Crystal & Space group & Method & ε$_1$ at 633 nm & Optical dielectric constant (imaginary part, 633 nm) \\
\hline
MoNb$_2$Ta & F$\bar{4}$3m & r2SCAN & -2.6 & 19 \\
Au$_4$Ga$_4$Sn$_3$ & Immm & r2SCAN & -30 & 27 \\
rhombohedral EuPaP2 & No. 166 & r2SCAN & 12 & 8.1 \\
Ca2Ni3Ge2 & C2/m & r2SCAN & -1.9 & 13 \\
CaGe$_2$IrNi & I$\bar{4}$m2 & r2SCAN & -2.6 & 12 \\
LaRhCu4 & Cmmm & r2SCAN & -7.6 & 28 \\
YNi4As2 & R-3m & r2SCAN & -2.2 & 14 \\
Ni3CuGa2 & P-3m1 & r2SCAN & -4.9 & 12 \\
Ni5Zn2AlB2 & P4/mbm & r2SCAN & -5.1 & 13 \\
Ir$_2$SrY$_2$ & I4/mmm & r2SCAN & 2.2 & 17 \\
RhSi$_3$Sm & I4mm & r2SCAN & 0.15 & 24 \\
IrNiPt$_6$ & I4/mmm & r2SCAN & -22 & 27 \\
ScHf4Se8 & R-3m & r2SCAN & 6.4 & 2.2 \\
In$_5$Pt$_2$Zr$_4$ & P2/m & r2SCAN & 1.8 & 24 \\
As$_3$GeRh$_4$ & Pm & r2SCAN & 12 & 23 \\
AuSi$_2$Y & P2$_1$/m & r2SCAN & 1.5 & 23 \\